| crystal | symmetry | theory | result |
|---|---|---|---|
| Sn₇TaW₈O₃₂ | No. 1 | r²SCAN | cell volume V 645.1 Å³; number of atoms in the cell 48 |
| half-Heusler ZrIrSb | - | r²SCAN | cell volume V 253.8 Å³; number of formula units Z 4 |
| anhydrite (CaSO₄) | - | optB88-vdW | cell volume V 308.1 Å³; number of atoms in the cell 24; volume per atom 12.84 Å³ |
| CaF2-type CoSi₂ | - | rVV10 | cell volume V (Z = 4) 156.5 Å³ |
| GePb₂Te₃ | No. 164 | PBEsol | cell volume V (6 atoms) 184.3 Å³ |
| silver jarosite (AgFe₃(SO₄)₂(OH)₆) | - | r2SCAN+U | cell volume V (hexagonal axes, 78 atoms) 773.8 Å³; volume per atom 9.920 Å³ |
| In2Al2SbPAs2 | P1 | PBE | cell volume V (8 atoms) 216.4 Å³ |
| Dy3NiSn3 | C2/m | r²SCAN | cell volume V 680.1 Å³; number of formula units Z 4 |
| SrCaTa₂O₆ | No. 123 | SevenNet-l3i5 (machine-learned potential) | cell volume V 132.4 Å³; number of formula units Z 1 |
| WMoSSe₃ | No. 6 | PET-OMat-S+D3(BJ) (machine-learned potential) | cell volume V 115.5 Å³; number of atoms in the cell 6 |
| TaIr3Al2 | P4/mmm | HSE06 | cell volume V (6 atoms) 84.45 Å³ |
| CuAg3TiTe4 | I222 | HSE06 | cell volume V (18 atoms) 509.5 Å³; volume per atom 28.31 Å³ |